DFT results

1. Cu2GeS3(010)/MgSc2S4(110) interface: r²SCAN+rVV10 shortest nearest-neighbour distance across the interface 2.22 Å
2. Sr3LuIrO6 (space group No. 167): r²SCAN lutetium 5d occupation number per atom 1.3, occupied Lu 5d band centre relative to the VBM -4.07 eV, lutetium 4f occupation number per atom 14, occupied Lu 4f band centre relative to the VBM -3.26 eV, iridium 5d occupation number per atom 7.1, occupied Ir 5d band centre relative to the VBM -2.63 eV
3. LaOBr (space group No. 129), p-type conduction: r²SCAN with spin–orbit coupling peak thermoelectric power factor per relaxation time at 300 K 13 ×10¹⁰ W/(m K² s), peak thermoelectric power factor per relaxation time at 600 K 32 ×10¹⁰ W/(m K² s), peak thermoelectric power factor per relaxation time at 900 K 47 ×10¹⁰ W/(m K² s)
4. Zn2Ge3O8 (space group C2/m), (100) surface, ending in Zn over 4 O: r²SCAN outward relaxation of surface Zn atoms relative to the slab center -0.59 Å